Computed values

At the Boltzmann equation in r²SCAN, with Te's mass set to 74.9 level, Gd3As2Te (C2/m) (temperature: 300, mass of: Te, mass: 74.9) (remark: without scattering by electrons or spins; metallic, and in good metals electrons carry most of the heat; the lattice part leaves out scattering by electrons, so may be too high) shows a mean lattice thermal conductivity at 300 K by the Boltzmann equation in r2SCAN, with one element's mass changed of 9.04 W/(m K), a lattice thermal conductivity in its best direction at 300 K by the Boltzmann equation in r2SCAN, with one element's mass changed of 9.45 W/(m K), a lattice thermal conductivity in its worst direction at 300 K by the Boltzmann equation in r2SCAN, with one element's mass changed of 8.56 W/(m K), a ratio of the best direction's lattice thermal conductivity to the worst's at 300 K by the Boltzmann equation in r2SCAN, with one element's mass changed of 1.10, a mean lattice thermal conductivity with one isotope of each element at 300 K by the Boltzmann equation in r2SCAN, with one element's mass changed of 9.17 W/(m K) and a lattice thermal conductivity along a at 300 K by the Boltzmann equation in r2SCAN, with one element's mass changed of 9.32 W/(m K).
According to Boltzmann equation in r²SCAN+rVV10, with K's mass set to 132.9, K2TlAsTe3 (P213) (temperature: 300, mass of: K, mass: 132.9) has a mean lattice thermal conductivity at 300 K by the Boltzmann equation in r2SCAN, with one element's mass changed of 0.31 W/(m K), a lattice thermal conductivity in its best direction at 300 K by the Boltzmann equation in r2SCAN, with one element's mass changed of 0.31 W/(m K), a lattice thermal conductivity in its worst direction at 300 K by the Boltzmann equation in r2SCAN, with one element's mass changed of 0.31 W/(m K), a ratio of the best direction's lattice thermal conductivity to the worst's at 300 K by the Boltzmann equation in r2SCAN, with one element's mass changed of 1.00, a mean lattice thermal conductivity with one isotope of each element at 300 K by the Boltzmann equation in r2SCAN, with one element's mass changed of 0.31 W/(m K) and a mean width of the phonons, as a share of their frequency, at 300 K by the Boltzmann equation in r2SCAN, with one element's mass changed of 5.00 %.